{"formula": "CsPt2Te3", "sg": "R-3m, #166", "xc": "LAK", "unit-cell volume (hexagonal axes) [Å³]": 1267, "number of atoms in the cell": 36}
{"formula": "Ag2Al2Se3S", "sg": "C2, #5", "xc": "DFT-r2SCAN", "unit cell volume [Å³]": 378.9, "number of formula units Z": 2}
{"formula": "Sr16PdSn7O32", "sg": "P-1", "xc": "r2SCANh", "unit cell volume (56 atoms) [Å³]": 818.2, "volume per atom [Å³]": 14.61}
{"formula": "GaBPAs", "sg": "Pmm2, #25", "xc": "SCAN", "unit-cell volume [Å³]": 67.24, "number of formula units Z": 1}
{"formula": "NbIr", "sg": "Pmma", "xc": "PET-OMat-S (machine-learned potential)", "unit cell volume [Å³]": 65.32, "number of atoms in the cell": 4}
{"formula": "δ-yttrium sulfide", "sg": "P2_1/m, #11", "xc": "HSE06+D3", "volume of the unit cell (Z = 6) [Å³]": 683.7, "volume per atom [Å³]": 22.79}
{"formula": "TeSe5", "sg": "P1, #1", "xc": "DFT-PBE", "unit cell volume [Å³]": 182.2, "number of atoms in the cell": 6}
{"formula": "LaAu2", "sg": "Imma, #74", "xc": "DFT-PBEsol", "cell volume V (Z = 4) [Å³]": 275.5}
{"formula": "CrV2O6", "sg": "P4_2nm, #102", "xc": "r2SCAN+U", "conventional cell volume (18 atoms) [Å³]": 175.5}
{"formula": "Na2In3Ge3", "sg": "P6_3cm, #185", "xc": "DFT-r2SCAN", "cell volume V [Å³]": 389.4, "number of atoms in the cell": 16, "volume per atom [Å³]": 24.34}
{"formula": "elpasolite K2NaAlH6", "xc": "DFT-PBEsol", "cell volume (40 atoms) [Å³]": 513.9}
{"formula": "PtPd2Ga", "sg": "P4/mmm, #123", "xc": "r2SCAN-L", "unit cell volume [Å³]": 60.27, "number of formula units Z": 1}
{"formula": "Zr3Pd4Zn2", "sg": "C2/m, #12", "xc": "DFT-r2SCAN", "conventional cell volume (Z = 2) [Å³]": 312.7}
{"formula": "MoP2", "sg": "Cmc21", "xc": "PET-MAD-S 1.6 (machine-learned potential)", "cell volume V (Z = 4) [Å³]": 177.8}
{"formula": "KLa(O2)2", "sg": "C2/m, #12", "xc": "r2SCAN+rVV10", "unit cell volume (12 atoms) [Å³]": 175.9}
{"formula": "ZnCd5Se2Te4", "sg": "P3m1", "xc": "DFT-r2SCAN", "unit cell volume [Å³]": 383.3, "number of formula units Z": 1}
{"formula": "MnCrWO6", "sg": "P4_2nm, #102", "xc": "r2SCAN+U", "unit-cell volume (18 atoms) [Å³]": 190.4}
{"formula": "Ba2Hf3O8", "sg": "I-4m2, #119", "xc": "r2SCANh", "volume of the unit cell (52 atoms) [Å³]": 743.1}
{"formula": "Sr2ThLi2S5", "sg": "C2/m, #12", "xc": "SevenNet-l3i5 (machine-learned potential)", "cell volume V [Å³]": 469.7, "number of formula units Z": 2}
{"formula": "RhPdGe2", "sg": "P2_1/m, #11", "xc": "DFT-r2SCAN", "unit-cell volume [Å³]": 124.9, "number of atoms in the cell": 8, "volume per atom [Å³]": 15.61}
{"formula": "Na6NBi", "sg": "P-6m2, #187", "xc": "DFT-PBE", "unit cell volume [Å³]": 201.0, "number of atoms in the cell": 8}
{"formula": "Li3Ni2In3O8", "sg": "C2, #5", "xc": "r2SCAN+U", "unit cell volume (32 atoms) [Å³]": 330.2, "volume per atom [Å³]": 10.32}
{"formula": "iron pyroborate", "sg": "P-1, #2", "xc": "optB86b-vdW", "unit cell volume [Å³]": 173.2, "number of atoms in the cell": 18, "volume per atom [Å³]": 9.620}
{"formula": "K2SrCdBi2", "sg": "P-4m2, #115", "xc": "B1WC", "unit cell volume [Å³]": 224.2, "number of formula units Z": 1, "volume per atom [Å³]": 37.36}
{"formula": "MgSnSb2", "sg": "R3m, #160", "xc": "DFT (LDA)", "unit cell volume (hexagonal axes) [Å³]": 401.8, "number of formula units Z": 3}
{"formula": "Mn5NiSi6", "sg": "P2_1, #4", "xc": "DFT-r2SCAN", "unit cell volume (24 atoms) [Å³]": 278.9}
{"formula": "RbHI2", "sg": "I4/mcm, #140", "xc": "r2SCAN-L", "unit cell volume [Å³]": 595.9, "number of atoms in the cell": 16}
{"formula": "Y2Nb3VGe4", "sg": "C222, #21", "xc": "DFT-PBEsol", "conventional cell volume (20 atoms) [Å³]": 369.8}
{"formula": "TlFeMo2O8", "sg": "P-3, #147", "xc": "r2SCAN+U", "cell volume V [Å³]": 203.3, "number of atoms in the cell": 12, "volume per atom [Å³]": 16.94}
{"formula": "Ba2NiTcO6", "sg": "R-3m, #166", "xc": "r2SCAN+U", "cell volume (hexagonal axes, Z = 6) [Å³]": 810.0}
{"formula": "SrCd2Pt", "sg": "Cmcm, #63", "xc": "DFT-PBEsol", "unit cell volume [Å³]": 370.9, "number of atoms in the cell": 16, "volume per atom [Å³]": 23.18}
{"formula": "CoCuAl2", "sg": "Cmme", "xc": "r2SCAN+rVV10", "unit-cell volume [Å³]": 193.0, "number of formula units Z": 4, "volume per atom [Å³]": 12.06}